DFT results

At the r2SCAN with spin–orbit coupling level, holes in pentafluorophenylsilver [Cmcm] shows a thermopower S with 1e+18 carriers/cm³ at 300 K of 549 μV K⁻¹, a thermopower S with 1e+19 carriers/cm³ at 300 K of 352 μV K⁻¹, a thermopower S with 1e+20 carriers/cm³ at 300 K of 169 μV K⁻¹ and a thermopower S with 1e+21 carriers/cm³ at 300 K of 37 μV K⁻¹.
At the r2SCAN with spin–orbit coupling level, electrons in 3R-CaSi2 [R-3m] (remark: The undoped crystal's own electrons and holes change the coefficient by 10 μV/K or more up to 10²¹ per cm³ at 300 K, up to 10²¹ at 600 K and up to 10²¹ at 900 K, and the second set's often at heavier doping and lower temperature too. Those values hang on the overlap, and on giving electrons and holes the same relaxation time. r2SCAN can close a real gap) shows a thermopower S with 1e+18 carriers/cm³ at 300 K of -36 μV K⁻¹, a thermopower S with 1e+19 carriers/cm³ at 300 K of -36 μV K⁻¹, a thermopower S with 1e+20 carriers/cm³ at 300 K of -37 μV K⁻¹ and a thermopower S with 1e+21 carriers/cm³ at 300 K of -34 μV K⁻¹.
At the HSE06 with spin–orbit coupling level, holes in ZnHgMg2Se4 [I-42m] shows a thermopower S with 1e+18 carriers/cm³ at 300 K of 535 μV K⁻¹, a thermopower S with 1e+19 carriers/cm³ at 300 K of 340 μV K⁻¹, a thermopower S with 1e+20 carriers/cm³ at 300 K of 162 μV K⁻¹ and a thermopower S with 1e+21 carriers/cm³ at 300 K of 56 μV K⁻¹.
According to r2SCAN with spin–orbit coupling, holes in OsMg2H6 [Fm-3m] (remark: The holes are so heavy that they may hop rather than move in bands, which the calculation assumes) has a thermopower S with 1e+18 carriers/cm³ at 300 K of 787 μV K⁻¹, a thermopower S with 1e+19 carriers/cm³ at 300 K of 589 μV K⁻¹, a thermopower S with 1e+20 carriers/cm³ at 300 K of 392 μV K⁻¹ and a thermopower S with 1e+21 carriers/cm³ at 300 K of 202 μV K⁻¹.
According to r2SCAN with spin–orbit coupling, electron transport in ScAg5F8 [C2] has a thermopower S with 1e+18 carriers/cm³ at 300 K of -413 μV K⁻¹, a thermopower S with 1e+19 carriers/cm³ at 300 K of -222 μV K⁻¹ and a thermopower S with 1e+20 carriers/cm³ at 300 K of -73 μV K⁻¹.
At the HSE06 level, holes in HoKS2 [R-3m] shows a thermopower S with 1e+18 carriers/cm³ at 300 K of 558 μV K⁻¹, a thermopower S with 1e+19 carriers/cm³ at 300 K of 362 μV K⁻¹, a thermopower S with 1e+20 carriers/cm³ at 300 K of 178 μV K⁻¹ and a thermopower S with 1e+21 carriers/cm³ at 300 K of 42 μV K⁻¹.
According to HSE06 with spin–orbit coupling, electrons in SrTa2O6 [Pnma] has a thermopower S with 1e+18 carriers/cm³ at 300 K of -541 μV K⁻¹, a thermopower S with 1e+19 carriers/cm³ at 300 K of -344 μV K⁻¹, a thermopower S with 1e+20 carriers/cm³ at 300 K of -163 μV K⁻¹ and a thermopower S with 1e+21 carriers/cm³ at 300 K of -54 μV K⁻¹.
According to HSE06 with spin–orbit coupling, electron transport in TiSrBaO4 [I4mm] has a thermopower S with 1e+18 carriers/cm³ at 300 K of -540 μV K⁻¹, a thermopower S with 1e+19 carriers/cm³ at 300 K of -342 μV K⁻¹, a thermopower S with 1e+20 carriers/cm³ at 300 K of -146 μV K⁻¹ and a thermopower S with 1e+21 carriers/cm³ at 300 K of -20 μV K⁻¹.
According to r2SCAN with spin–orbit coupling, holes in tin(II) phosphite [Cc] has a thermopower S with 1e+18 carriers/cm³ at 300 K of 580 μV K⁻¹, a thermopower S with 1e+19 carriers/cm³ at 300 K of 382 μV K⁻¹, a thermopower S with 1e+20 carriers/cm³ at 300 K of 191 μV K⁻¹ and a thermopower S with 1e+21 carriers/cm³ at 300 K of 53 μV K⁻¹.
According to r2SCAN with spin–orbit coupling, holes in NaBa4B3N6 [Im-3m] has a thermopower S with 1e+18 carriers/cm³ at 300 K of 578 μV K⁻¹, a thermopower S with 1e+19 carriers/cm³ at 300 K of 382 μV K⁻¹, a thermopower S with 1e+20 carriers/cm³ at 300 K of 202 μV K⁻¹ and a thermopower S with 1e+21 carriers/cm³ at 300 K of 104 μV K⁻¹.
According to HSE06 with spin–orbit coupling, holes in α-sodium aluminum hydride has a thermopower S with 1e+18 carriers/cm³ at 300 K of 755 μV K⁻¹, a thermopower S with 1e+19 carriers/cm³ at 300 K of 557 μV K⁻¹, a thermopower S with 1e+20 carriers/cm³ at 300 K of 359 μV K⁻¹ and a thermopower S with 1e+21 carriers/cm³ at 300 K of 168 μV K⁻¹.
At the r2SCAN with spin–orbit coupling level, holes in Al2GaP3 [Cc] shows a thermopower S with 1e+18 carriers/cm³ at 300 K of 568 μV K⁻¹, a thermopower S with 1e+19 carriers/cm³ at 300 K of 372 μV K⁻¹, a thermopower S with 1e+20 carriers/cm³ at 300 K of 189 μV K⁻¹ and a thermopower S with 1e+21 carriers/cm³ at 300 K of 57 μV K⁻¹.
According to HSE06 with spin–orbit coupling, holes in M'-yttrium tantalate [P2/c] has a thermopower S with 1e+18 carriers/cm³ at 300 K of 604 μV K⁻¹, a thermopower S with 1e+19 carriers/cm³ at 300 K of 407 μV K⁻¹, a thermopower S with 1e+20 carriers/cm³ at 300 K of 219 μV K⁻¹ and a thermopower S with 1e+21 carriers/cm³ at 300 K of 81 μV K⁻¹.
At the HSE06 with spin–orbit coupling level, holes in keatite (silicon dioxide) (remark: The holes are so heavy that they may hop rather than move in bands, which the calculation assumes) shows a thermopower S with 1e+18 carriers/cm³ at 300 K of 762 μV K⁻¹, a thermopower S with 1e+19 carriers/cm³ at 300 K of 564 μV K⁻¹, a thermopower S with 1e+20 carriers/cm³ at 300 K of 366 μV K⁻¹ and a thermopower S with 1e+21 carriers/cm³ at 300 K of 165 μV K⁻¹.
At the r2SCAN with spin–orbit coupling level, holes in YOF [Pnma] shows a thermopower S with 1e+18 carriers/cm³ at 300 K of 709 μV K⁻¹, a thermopower S with 1e+19 carriers/cm³ at 300 K of 512 μV K⁻¹, a thermopower S with 1e+20 carriers/cm³ at 300 K of 322 μV K⁻¹ and a thermopower S with 1e+21 carriers/cm³ at 300 K of 180 μV K⁻¹.
According to r2SCAN with spin–orbit coupling, electrons in Ba2SrB2S6 [C2/m] has a thermopower S with 1e+18 carriers/cm³ at 300 K of -477 μV K⁻¹, a thermopower S with 1e+19 carriers/cm³ at 300 K of -283 μV K⁻¹, a thermopower S with 1e+20 carriers/cm³ at 300 K of -125 μV K⁻¹ and a thermopower S with 1e+21 carriers/cm³ at 300 K of -63 μV K⁻¹.
According to HSE06 with spin–orbit coupling, holes in Sn6SiO8 [F-43m] has a thermopower S with 1e+18 carriers/cm³ at 300 K of 692 μV K⁻¹, a thermopower S with 1e+19 carriers/cm³ at 300 K of 493 μV K⁻¹, a thermopower S with 1e+20 carriers/cm³ at 300 K of 295 μV K⁻¹ and a thermopower S with 1e+21 carriers/cm³ at 300 K of 101 μV K⁻¹.
According to HSE06 with spin–orbit coupling, electrons in In2AlN3 [Cmc21] has a thermopower S with 1e+18 carriers/cm³ at 300 K of -276 μV K⁻¹, a thermopower S with 1e+19 carriers/cm³ at 300 K of -109 μV K⁻¹ and a thermopower S with 1e+20 carriers/cm³ at 300 K of -29 μV K⁻¹.
At the HSE06 with spin–orbit coupling level, holes in CaFe2O4-type La2BaO4 shows a thermopower S with 1e+18 carriers/cm³ at 300 K of 700 μV K⁻¹, a thermopower S with 1e+19 carriers/cm³ at 300 K of 502 μV K⁻¹, a thermopower S with 1e+20 carriers/cm³ at 300 K of 306 μV K⁻¹ and a thermopower S with 1e+21 carriers/cm³ at 300 K of 129 μV K⁻¹.
At the HSE06 with spin–orbit coupling level, electrons in LuGaO3 [P63/mmc] shows a thermopower S with 1e+18 carriers/cm³ at 300 K of -355 μV K⁻¹, a thermopower S with 1e+19 carriers/cm³ at 300 K of -169 μV K⁻¹ and a thermopower S with 1e+20 carriers/cm³ at 300 K of -50 μV K⁻¹.
At the HSE06 with spin–orbit coupling level, electron transport in KAs4O6Br [P6/mmm] shows a thermopower S with 1e+18 carriers/cm³ at 300 K of -594 μV K⁻¹, a thermopower S with 1e+19 carriers/cm³ at 300 K of -397 μV K⁻¹, a thermopower S with 1e+20 carriers/cm³ at 300 K of -212 μV K⁻¹ and a thermopower S with 1e+21 carriers/cm³ at 300 K of -80 μV K⁻¹.
At the r2SCAN with spin–orbit coupling level, electrons in Y3Ag3TiS8 [R-3m] (remark: The undoped crystal's own electrons and holes change the coefficient by 10 μV/K or more up to 10¹⁸ per cm³ at 600 K and up to 10¹⁹ at 900 K, and the second set's often at heavier doping and lower temperature too. Those values, of which some even have their sign reversed, hang on the gap, and on giving electrons and holes the same relaxation time. r2SCAN usually makes a gap too narrow. HSE06 gives these bands a gap of 1.70 eV) shows a thermopower S with 1e+18 carriers/cm³ at 300 K of -713 μV K⁻¹, a thermopower S with 1e+19 carriers/cm³ at 300 K of -514 μV K⁻¹, a thermopower S with 1e+20 carriers/cm³ at 300 K of -318 μV K⁻¹ and a thermopower S with 1e+21 carriers/cm³ at 300 K of -135 μV K⁻¹.
At the r2SCAN with spin–orbit coupling level, electron transport in nitrogen tetroxide [P-1] shows a thermopower S with 1e+18 carriers/cm³ at 300 K of -695 μV K⁻¹, a thermopower S with 1e+19 carriers/cm³ at 300 K of -497 μV K⁻¹, a thermopower S with 1e+20 carriers/cm³ at 300 K of -300 μV K⁻¹ and a thermopower S with 1e+21 carriers/cm³ at 300 K of -117 μV K⁻¹.
According to HSE06 with spin–orbit coupling, holes in InGa3As4 [P-43m] has a thermopower S with 1e+18 carriers/cm³ at 300 K of 440 μV K⁻¹, a thermopower S with 1e+19 carriers/cm³ at 300 K of 249 μV K⁻¹, a thermopower S with 1e+20 carriers/cm³ at 300 K of 98 μV K⁻¹ and a thermopower S with 1e+21 carriers/cm³ at 300 K of 35 μV K⁻¹.